Within r2SCAN+rVV10 with HSE06 band edges, Cl_{Se} in barium hexaselenohypodiphosphate (P21/c, #14) (Wyckoff site 4e at 0.15, 0.2, 0.96, growth conditions giving the lowest defect formation energy) is found to have a ΔHf (EF = E_VBM + Eg/2) of 1.26 eV.
SnCr2MgO6 (R3, #146) was studied in MACE-MPA-0 (machine-learned potential), where its lowest optical phonon frequency at Γ (imaginary shown as negative) equals 186.5 1/cm.